* Rb3IO5 (Cmcm): r2SCAN + spin-orbit coupling valence-band spin splitting 0.00 meV, spin-splitting coefficient α$_{VB}$ 0.00 eV Å, magnitude of the conduction-band spin splitting 0.00 meV, spin-splitting strength α in the conduction band 0.00 eV Å
* C$_{10}$H$_{14}$Cl$_{2}$N$_{4}$OZn (P$\bar{1}$): r2SCAN + spin-orbit coupling valence-band spin splitting 0.00 meV, spin-splitting coefficient α$_{VB}$ 0.00 eV Å, magnitude of the conduction-band spin splitting 0.00 meV, spin-splitting strength α in the conduction band 0.00 eV Å
* ThHTeBr (R3m): r2SCAN + spin-orbit coupling valence-band spin splitting 270 meV, magnitude of the conduction-band spin splitting 32 meV
* KIn$_{2}$GaBr$_{4}$ (P2/m): r2SCAN + spin-orbit coupling valence-band spin splitting 0.00 meV, spin-splitting coefficient α$_{VB}$ 0.00 eV Å, magnitude of the conduction-band spin splitting 0.00 meV, spin-splitting strength α in the conduction band 0.00 eV Å
* NaPb$_{2}$ScO$_{6}$ (R3): r2SCAN + spin-orbit coupling valence-band spin splitting 15 meV, magnitude of the conduction-band spin splitting 0.00 meV, spin-splitting strength α in the conduction band 0.05 eV Å
* BaAsO$_{2}$Cl (Cmcm): r2SCAN + spin-orbit coupling valence-band spin splitting 0.00 meV, spin-splitting coefficient α$_{VB}$ 0.00 eV Å, magnitude of the conduction-band spin splitting 0.00 meV, spin-splitting strength α in the conduction band 0.00 eV Å
* KSrY(BO3)2 (P21/m): r2SCAN + spin-orbit coupling valence-band spin splitting 0.00 meV, spin-splitting coefficient α$_{VB}$ 0.00 eV Å, magnitude of the conduction-band spin splitting 0.00 meV, spin-splitting strength α in the conduction band 0.00 eV Å
* RbSrBeBr5 (C2/c): r2SCAN + spin-orbit coupling valence-band spin splitting 0.00 meV, spin-splitting coefficient α$_{VB}$ 0.00 eV Å, magnitude of the conduction-band spin splitting 0.00 meV, spin-splitting strength α in the conduction band 0.00 eV Å
* Na$_{3}$GaSe$_{3}$ (P2$_{1}$/c): r2SCAN + spin-orbit coupling valence-band spin splitting 0.00 meV, spin-splitting coefficient α$_{VB}$ 0.00 eV Å, magnitude of the conduction-band spin splitting 0.00 meV, spin-splitting strength α in the conduction band 0.00 eV Å
* C16H14N4 (P-1): r2SCAN + spin-orbit coupling valence-band spin splitting 0.00 meV, spin-splitting coefficient α$_{VB}$ 0.00 eV Å, magnitude of the conduction-band spin splitting 0.00 meV, spin-splitting strength α in the conduction band 0.00 eV Å
* full-Heusler Na$_{2}$TlSb: r2SCAN + spin-orbit coupling valence-band spin splitting 0.00 meV, spin-splitting coefficient α$_{VB}$ 0.00 eV Å, magnitude of the conduction-band spin splitting 0.00 meV, spin-splitting strength α in the conduction band 0.00 eV Å
* C$_{8}$H$_{9}$ClN$_{4}$O (P$\bar{1}$): r2SCAN + spin-orbit coupling valence-band spin splitting 0.00 meV, spin-splitting coefficient α$_{VB}$ 0.00 eV Å, magnitude of the conduction-band spin splitting 0.00 meV, spin-splitting strength α in the conduction band 0.00 eV Å
* Ba3ScBi3 (P21/c): r2SCAN + spin-orbit coupling valence-band spin splitting 0.00 meV, spin-splitting coefficient α$_{VB}$ 0.00 eV Å, magnitude of the conduction-band spin splitting 0.00 meV, spin-splitting strength α in the conduction band 0.00 eV Å
* C$_{14}$H$_{16}$N$_{2}$O$_{2}$S$_{4}$ (P2$_{1}$/c): r2SCAN + spin-orbit coupling valence-band spin splitting 0.00 meV, spin-splitting coefficient α$_{VB}$ 0.00 eV Å, magnitude of the conduction-band spin splitting 0.00 meV, spin-splitting strength α in the conduction band 0.00 eV Å
* Na$_{3}$Sc$_{2}$InO$_{6}$ (C2/m): r2SCAN + spin-orbit coupling valence-band spin splitting 0.00 meV, spin-splitting coefficient α$_{VB}$ 0.00 eV Å, magnitude of the conduction-band spin splitting 0.00 meV, spin-splitting strength α in the conduction band 0.00 eV Å
* C3H9ClOPdS (P21/c): r2SCAN + spin-orbit coupling valence-band spin splitting 0.00 meV, spin-splitting coefficient α$_{VB}$ 0.00 eV Å, magnitude of the conduction-band spin splitting 0.00 meV, spin-splitting strength α in the conduction band 0.00 eV Å
* Cs$_{3}$Mg$_{2}$SnCl$_{9}$ (P$\bar{3}$m1): r2SCAN + spin-orbit coupling valence-band spin splitting 0.00 meV, spin-splitting coefficient α$_{VB}$ 0.00 eV Å, magnitude of the conduction-band spin splitting 0.00 meV, spin-splitting strength α in the conduction band 0.00 eV Å
* CuGaMo$_{2}$O$_{8}$ (C2/c): r2SCAN + spin-orbit coupling valence-band spin splitting 0.00 meV, spin-splitting coefficient α$_{VB}$ 0.00 eV Å, magnitude of the conduction-band spin splitting 0.00 meV, spin-splitting strength α in the conduction band 0.00 eV Å
* ordered Ca$_{3}$As$_{1.5}$P$_{0.5}$ (P2$_{1}$/c): r2SCAN + spin-orbit coupling valence-band spin splitting 0.00 meV, spin-splitting coefficient α$_{VB}$ 0.00 eV Å, magnitude of the conduction-band spin splitting 0.00 meV, spin-splitting strength α in the conduction band 0.00 eV Å
* AcMg$_{2}$TaN$_{4}$ (Pmn2$_{1}$): r2SCAN + spin-orbit coupling valence-band spin splitting 8 meV, spin-splitting coefficient α$_{VB}$ 0.22 eV Å, magnitude of the conduction-band spin splitting 3 meV, spin-splitting strength α in the conduction band 0.18 eV Å
* WS$_{8}$Cl$_{6}$ (P$\bar{1}$): r2SCAN + spin-orbit coupling valence-band spin splitting 0.00 meV, spin-splitting coefficient α$_{VB}$ 0.00 eV Å, magnitude of the conduction-band spin splitting 0.00 meV, spin-splitting strength α in the conduction band 0.00 eV Å
* Cd$_{3}$O$_{2}$ (Cc): r2SCAN + spin-orbit coupling valence-band spin splitting 3 meV, magnitude of the conduction-band spin splitting 13 meV
* C8H14O4 (P21/c): r2SCAN + spin-orbit coupling valence-band spin splitting 0.00 meV, spin-splitting coefficient α$_{VB}$ 0.00 eV Å, magnitude of the conduction-band spin splitting 0.00 meV, spin-splitting strength α in the conduction band 0.00 eV Å
* ZnInGaTe$_{2}$S$_{2}$ (C2): r2SCAN + spin-orbit coupling valence-band spin splitting 15 meV, spin-splitting coefficient α$_{VB}$ 0.26 eV Å, magnitude of the conduction-band spin splitting 0.00 meV, spin-splitting strength α in the conduction band 0.18 eV Å